Simulation summary

Formula  Space group  Functional  Result
Cs2BiCuBr6  Fm-3m  DFT-r2SCAN  wavenumber of the lowest optical phonon at the Γ point 24 1/cm; ω_max(Γ) without LO-TO splitting 171 1/cm
Tl4InBrCl4  R-3m  r²SCAN+rVV10  wavenumber of the lowest optical phonon at the Γ point 27 1/cm; maximum zone-center phonon frequency with LO-TO splitting 167 1/cm; mean infrared-active phonon frequency 34 1/cm
BeP2O6  I4_1/a  r²SCAN+rVV10  wavenumber of the lowest optical phonon at the Γ point 34 1/cm; maximum zone-center phonon frequency with LO-TO splitting 1389 1/cm
tetragonal GeS2  I-42d  r²SCAN+rVV10  wavenumber of the lowest optical phonon at the Γ point 106 1/cm; phonon ω_max 421 1/cm
BeCN2  R3m  r²SCAN+rVV10  wavenumber of the lowest optical phonon at the Γ point 245 1/cm; maximum zone-center phonon frequency with LO-TO splitting 2417 1/cm
LiZnP  P63mc  r²SCAN+rVV10  wavenumber of the lowest optical phonon at the Γ point 117 1/cm; maximum zone-center phonon frequency with LO-TO splitting 408 1/cm; mean infrared-active phonon frequency 247 1/cm
Na5PS4Cl2  Amm2  r²SCAN+rVV10  wavenumber of the lowest optical phonon at the Γ point 72 1/cm; maximum zone-center phonon frequency with LO-TO splitting 570 1/cm; mean infrared-active phonon frequency 140 1/cm
CaCN2  R-3m  r²SCAN+rVV10  wavenumber of the lowest optical phonon at the Γ point 253 1/cm; maximum zone-center phonon frequency with LO-TO splitting 2224 1/cm